Computed values

Within DFT-r2SCAN, molybdenum monoboride (MoB) (space group P2₁/m) is found to have a unit cell volume of 41.32 Å³, a number of formula units Z of 2 and a volume per atom of 10.33 Å³. Within r2SCAN+U, Cs2KFeOF5 (space group I4mm) is found to have a unit cell volume of 362.0 Å³ and a number of atoms in the cell of 20. hafnium monoboride (HfB) (space group Cmcm) was studied in DFT-PBEsol, where its unit cell volume equals 101.4 Å³ and its number of atoms in the cell equals 8. Ta2Zr5 (space group I4/mmm) was studied in DFT-r2SCAN, where its unit cell volume equals 305.2 Å³, its number of formula units Z equals 2 and its volume per atom equals 21.80 Å³. Lu₂Li₂STe₃ (space group C2) was studied in r2SCAN+D3(BJ)-ATM, where its unit cell volume equals 510.8 Å³ and its number of formula units Z equals 2. Within DFT-PBEsol, Pb3Zn3S2Te4 (space group P4mm) is found to have a unit cell volume of 328.7 Å³ and a number of atoms in the cell of 12. Within HSE03, ZnTa (space group P4/nmm) is found to have a unit cell volume of 67.96 Å³ and a number of atoms in the cell of 4. Mg2GeCuO4 (space group R3m) was studied in SevenNet-l3i5 (machine-learned potential), where its unit cell volume (hexagonal axes) equals 252.9 Å³, its number of atoms in the cell equals 24 and its volume per atom equals 10.54 Å³. CuFeGe (space group Cmcm) was studied in DFT-PBEsol, where its unit cell volume equals 145.3 Å³ and its number of atoms in the cell equals 12. Within DFT-PBE, Hg₂Cd₃Te₅ (space group R3m) is found to have a unit cell volume (hexagonal axes) of 1096 Å³ and a number of atoms in the cell of 30. Within DFT-PBEsol, h-tungstia (space group P6/mmm) is found to have a unit cell volume of 180.8 Å³, a number of formula units Z of 3 and a volume per atom of 15.06 Å³. Within r2SCAN+D3(BJ)-ATM, Ga₄B₂N₄AsP (space group Cm) is found to have a unit cell volume of 282.9 Å³, a number of formula units Z of 2 and a volume per atom of 11.79 Å³.